Computed values

compound & symmetry & method & result \\
\hline
Au5Ag6Sb & C2/m & r²SCAN & states at Fermi level with spin-orbit coupling 0.30 per eV per atom \\
UFe8Al4 & I4/mmm & r²SCAN & states at Fermi level with spin-orbit coupling 0.65 per eV per atom \\
Ga3Pt12Mn & P4/mmm & r²SCAN & states at Fermi level with spin-orbit coupling 0.75 per eV per atom \\
HfTiPd6 & P4/mmm & r²SCAN & states at Fermi level with spin-orbit coupling 0.19 per eV per atom \\
UNiBa2S5 & Cmc21 & r2SCAN+rVV10 & states at Fermi level with spin-orbit coupling 0.29 per eV per atom \\
Cs6Au2I2Cl & C2/m & r2SCAN+rVV10 & states at Fermi level with spin-orbit coupling 0.08 per eV per atom \\
Sn7Cu2Sr6 & C2/m & r²SCAN & states at Fermi level with spin-orbit coupling 0.36 per eV per atom \\
WNb5 & Cmmm & r²SCAN & states at Fermi level with spin-orbit coupling 1.17 per eV per atom; cohesive energy with spin-orbit coupling 6.56 eV/atom \\